DFT-r2SCAN run on Cr3Pd12Cu (P4/mmm) finished: conventional cell volume = 233.6 Å³, number of formula units Z = 1
MACE-MPA-0 (machine-learned potential) run on GeO2 (I41/amd) finished: conventional cell volume = 130.1 Å³, number of formula units Z = 4, volume per atom = 10.84 Å³
r²SCAN+rVV10 run on CuCd3AlTe5 (C2221) finished: conventional cell volume (40 atoms) = 1256 Å³
MACE-MPA-0 (machine-learned potential) run on Pt5PdCu6 (P2/m) finished: conventional cell volume = 166.1 Å³, number of formula units Z = 1, volume per atom = 13.84 Å³
DFT-r2SCAN run on Cu3O4 (Pm-3n) finished: conventional cell volume (Z = 2) = 143.9 Å³
DFT-r2SCAN run on Ba2ZrTiN4 (I-4) finished: conventional cell volume = 291.2 Å³, number of atoms in the cell = 16
r²SCAN+rVV10 run on RaPtBi (P-6m2) finished: conventional cell volume = 97.29 Å³, number of formula units Z = 1
HSEsol run on ScCd8Al7Sb8Te8 (P1) finished: conventional cell volume = 1006 Å³, number of formula units Z = 1
r²SCAN+rVV10 run on CaIn2As2 (P63/mmc) finished: conventional cell volume (10 atoms) = 264.5 Å³
DFT-r2SCAN run on LaMoC2 (P63/mmc) finished: conventional cell volume = 115.3 Å³, number of atoms in the cell = 8
DFT-r2SCAN run on Mg4Te3Se (Pm-3m) finished: conventional cell volume = 199.7 Å³, number of formula units Z = 1
DFT-r2SCAN run on HgBe15S16 (I-43m) finished: conventional cell volume = 963.2 Å³, number of formula units Z = 2
DFT-PBEsol run on lead monotelluride (Pm-3m) finished: conventional cell volume (2 atoms) = 59.23 Å³
r²SCAN+rVV10 run on InSn2SbTe5 (Cmc21) finished: conventional cell volume = 1196 Å³, number of atoms in the cell = 36
r²SCAN+rVV10 run on Li3AgBr4 (Pm-3m) finished: conventional cell volume = 173.5 Å³, number of formula units Z = 1
MACE-MPA-0 (machine-learned potential) run on MgZnO2 (R-3m) finished: conventional cell volume (hexagonal axes, 12 atoms) = 118.8 Å³
PBE+D3(BJ) run on Ge2P2Te (P-3m1) finished: conventional cell volume = 113.0 Å³, number of formula units Z = 1
DFT (LDA) run on Zr2MoRu (Fm-3m) finished: conventional cell volume = 271.2 Å³, number of formula units Z = 4
MS-B86bl run on RuPdZn2 (P4/mmm) finished: conventional cell volume (Z = 1) = 54.25 Å³
SevenNet-0 (machine-learned potential) run on HfTaWN3 (Imm2) (remark: doubtful: it relaxed to a cell whose proportions differ from the given one's by over 8%) finished: conventional cell volume (12 atoms) = 131.3 Å³, volume per atom = 10.94 Å³
DFT-PBE run on Gd2GaAlO6 (R-3) finished: conventional cell volume (hexagonal axes, 30 atoms) = 331.6 Å³, volume per atom = 11.05 Å³
DFT-r2SCAN run on IrAgCu2 (P2/m) finished: conventional cell volume (4 atoms) = 54.94 Å³
DFT-PBEsol run on MgO (P63/m) finished: conventional cell volume (12 atoms) = 171.7 Å³
DFT-r2SCAN run on Li3B5O9 (P21) finished: conventional cell volume = 244.1 Å³, number of formula units Z = 2
r²SCAN+U run on NiSc2TiO6 (R3) finished: conventional cell volume (hexagonal axes) = 326.7 Å³, number of atoms in the cell = 30, volume per atom = 10.89 Å³
HSE03 run on ScCu4In (F-43m) finished: conventional cell volume (Z = 4) = 355.9 Å³
DFT-r2SCAN run on La2TiN3 (Immm) finished: conventional cell volume (Z = 2) = 190.1 Å³
MACE-MPA-0+D3(BJ) (machine-learned potential) run on GaSiO3 (P-31m) finished: conventional cell volume = 115.8 Å³, number of formula units Z = 2
r²SCAN+U+rVV10 run on Cs2AgMnCl6 (P4/mmm) finished: conventional cell volume = 264.0 Å³, number of formula units Z = 1
PET-OMat-S (machine-learned potential) run on Ag5NiSn2 (R3m) finished: conventional cell volume (hexagonal axes, 24 atoms) = 440.5 Å³
DFT-r2SCAN run on Sr2InSn2 (C2/m) finished: conventional cell volume (20 atoms) = 647.6 Å³
SOGGA run on Hg3ZnSeTe3 (Pmm2) finished: conventional cell volume = 248.0 Å³, number of formula units Z = 1